Q: What does r2SCAN+rVV10 give for Si2Se (Cmcm)?
A: The free path beyond which half of the heat is carried at 300 K by the Boltzmann equation in r2SCAN is 52.2 nm and the share of the heat-carrying phonons' scattering that is by four-phonon collisions at 300 K by the Boltzmann equation in r2SCAN is 12.0 %.

Task: estimate the r2SCAN result for Mn_Ag in silver indium diselenide (No. 166) (25% Mn-doped) (remark: doubtful: the moment doesn't fit the electron count, so bands are partly filled on this k-mesh).
Answer: net spin moment of the cell 4.959 μB and largest spin moment on one atom 4.574 μB